First-principles data

Crystal, Symmetry, Method, Unit cell volume [Å³], Number of atoms in the cell, Volume per atom [Å³]
monoclinic Sn2PtS4Se2, C2/m, rev-vdW-DF2, 413.9, 18, 22.99
orthorhombic Y2S3, Pnma, r2SCAN, 433.0, 20, 21.65